Computed values

When orthorhombic PuK2Cl5 [Pnma] is calculated with r2SCAN+rVV10, the stiffness coefficient c44 is 19.4 GPa, the stiffness coefficient c55 is 10.4 GPa and the stiffness coefficient c66 is 14.8 GPa.